First-principles data

1. triclinic SrNi2(PO4)2 in P-1, triclinic: r2SCAN+U average net Bader charge per Sr atom 1.71 e, average net Bader charge per Ni atom 1.39 e, average net Bader charge per P atom 3.86 e, average net Bader charge per O atom -1.53 e
2. triclinic C9H21CuIN3 in P-1, triclinic: r2SCAN+rVV10 shifted to the HSE06 gap principal index of refraction at λ = 589 nm with vibration direction 14° from c 1.69, principal refractive index at 589 nm (21° from a) 1.70, index of refraction at 43° to the b-axis for a wavelength of 589 nm 1.78
3. tetragonal intermetallic CaMg8Ni4 in I4/mmm, tetragonal: r2SCAN meta-GGA interband part of Im ε(ω) at a photon energy of 0.5 eV 92, interband part of Im ε(ω) at a photon energy of 0.75 eV 41, interband part of Im ε(ω) at a photon energy of 1 eV 25, interband part of Im ε(ω) at a photon energy of 1.25 eV 19, interband part of Im ε(ω) at a photon energy of 1.5 eV 18, interband part of Im ε(ω) at a photon energy of 2 eV 17
4. MgCdHg3Se5 in R3m: PET-OMat-S (machine-learned potential) (remark: without LO-TO splitting) ω_max(Γ) 272 cm⁻¹
5. monoclinic Y6TeSe5 in C2/m, monoclinic: r2SCAN+rVV10 calculated energy band gap 0.0 eV
6. AuAl2/InAlAs2(110): r2SCAN with HSE06 band edges (remark: this method failed a lab check: a barrier's change between two contacts on one III–V crystal; this method failed a lab check: a barrier's change between two nitrides or other such compounds on Si or Ge) Schottky barrier height for electrons 0.469 eV, Schottky barrier height for holes 0.891 eV
7. KScTi2O6 in Imm2, on the lattice of KScHf2O6: HSE06+BSE binding energy E_bind of the lowest momentum-direct exciton 0.687 eV, first bright exciton energy EX 3.333 eV, real part of the complex refractive index at 589 nm with excitonic effects 2.422
8. rhombohedral Mg4N2S in R-3m, rhombohedral: r2SCAN+rVV10 density 2.45 g cm⁻³, ΔE vs. competing phases 179 meV/atom, cohesive energy 3.84 eV atom⁻¹
9. Cs3Pm(PO4)2 in P-3m1: r2SCAN shifted to the HSE06 gap zero-frequency electronic refractive index 1.67, ε∞ 2.80, 589 nm refractive index 1.69, long-wavelength Δn 0.022, birefringence at 589 nm 0.023, constringence 60
10. hexagonal nickel germanide Ni2Ge in P6_3/mmc, hexagonal, neutral Ge vacancy (V_Ge), under germanium-rich conditions: r2SCAN meta-GGA (remark: Another defect let the crystal relax to a form that is 8 meV per atom lower, so the crystal may be unstable, though in a metal so small a gain may come from the sampling of k-points) unrelaxed defect formation energy 2.12 eV, change in total magnetic moment 0.0 Bohr magnetons
11. Y8Se3S4 in C2/m: r2SCAN meta-GGA elastic constant C44 26.9 GPa, elastic constant C55 25.7 GPa, elastic constant C66 26.1 GPa, elastic constant C15 1.8 GPa, elastic constant C25 0.4 GPa, elastic constant C35 1.9 GPa
12. orthorhombic lead protactinium selenide Pb2Pa2Se7 in Imm2, orthorhombic: r2SCAN+rVV10 Se 4p electron count per atom (filled states) 4.3, normalized first moment of the occupied Se 4p projected density of states about the VBM -2.66 eV
13. Sn0.889Hf0.111Se2 in P-3m1, random alloy: r2SCAN+rVV10 formation energy per atom -0.5 eV atom⁻¹
14. monoclinic Ba2Cu(PO4)2 in C2/m, monoclinic: HSE06 hybrid DFT calculated minimum direct energy gap 4.21 eV
15. tetragonal magnesium cadmium zinc telluride Mg2CdZn2Te5 in I-4m2, tetragonal: Boltzmann equation in r2SCAN+rVV10 off-diagonal share of the lattice thermal conductivity at 300 K from r2SCAN Boltzmann transport 2.10 %, κL anisotropy (max/min) at 300 K from the r²SCAN phonon BTE 1.71, minimum over directions of the lattice thermal conductivity κl at 300 K from r2SCAN Boltzmann transport 3.79 W/m·K, mean phonon Γ/ω at 300 K (r2SCAN BTE) 1.22 %, BTE-calculated mean phonon thermal conductivity κph at 300 K using the r²SCAN functional 5.57 W/m·K
16. monoclinic intermetallic Zr18Co5Sn4 in Pm, monoclinic: r2SCAN meta-GGA net magnetic moment μ 0.1 μ_B/atom